With r2SCAN+rVV10, we obtain for CdNpI6 (P-31m) a cohesive energy of the solid of 2.82 eV per atom, a ρ of 5.58 g/cc and a formation energy per atom including spin-orbit coupling of -0.935 eV per atom.
With r²SCAN, we obtain for Ba2Sn (Pnma) a centroid of the Ba-projected phonon DOS of 66 cm-1 and a centroid of the Sn-projected phonon DOS of 80 cm-1.
With r2SCAN with HSE06 band edges, we obtain for H_i in K3 O3 S1 V1 (#11) a no. of unpaired electrons for defect charge +1 of 0.00, a no. of unpaired electrons for defect charge 0 of 1 and a no. of unpaired electrons for defect charge -1 of 0.00.
With r2SCAN+rVV10, we obtain for La4ZrN4 (R-3m) an average Bader charge of La of 1.27 e, an average Bader charge of Zr of 2.16 e and an average Bader charge of N of -1.82 e.
With r²SCAN, we obtain for RbBe2(BO3)F2 (R32) (at 300 K) a third-order force as a percentage of the second-order force for classical thermal displacements of 14, a 4ph percentage of the scattering rate of heat-carrying modes of 21 and a Wigner coherence term as a percentage of total κL of 8.
With r2SCAN+rVV10, we obtain for Au1 La1 S1 Se2 Sr1 (#63) a relative change in cell parameter a (%) for a relative volume change of 1% of 0.28, a per cent change in b-axis length for a unit-cell volume change of 1 per cent of 0.40 and a Δc/c (%) per 1% ΔV/V of 0.32.
Calculations on Br10 Co1 Lu6 (#2) with r2SCAN+rVV10 yield a Lu 5d electron count per atom (filled states) of 1.9, an occupied Lu 5d band centre relative to the VBM of -3.23 eV, a Lu 4f electron count per atom (filled states) of 14, an occupied Lu 4f band centre relative to the VBM of -5.53 eV, a Co 3d electron count per atom (filled states) of 7.8 and an occupied Co 3d band centre relative to the VBM of -1.86 eV.
With r2SCAN with HSE06 band edges, we obtain for Zn_Ag in Ag1 In1 S5 Zn3 (#1) (Wyckoff 1a (0.5, 0.52, 0.6), at the chemical potential limit that most favors the defect) a formation energy in the +1 charge state with the Fermi level at the valence band maximum of -1.08 eV, a formation energy in the 0 charge state with the Fermi level at the valence band maximum of 1.29 eV and a formation energy in the -1 charge state with the Fermi level at the valence band maximum of 3.91 eV.